Simulation summary

formula  symmetry  theory  remark  result
In3Al2N2P3  No. 44  CHGNet 0.3.0 (machine-learned potential)  doubtful: it relaxed to a cell whose proportions differ from the given one's by over 8%  unit cell volume 386.7 Å³; number of formula units Z 2
TlCuSe  No. 194  PET-OMAD-S (machine-learned potential)  -  unit cell volume (Z = 2) 136.8 Å³
cubic Laves phase CaIr2  -  DFT (PBEsol)  -  unit cell volume 419.4 Å³; number of formula units Z 8
HgCdS2  No. 156  PET-OMAD-S (machine-learned potential)  -  unit cell volume 100.1 Å³; number of formula units Z 1; volume per atom 25.03 Å³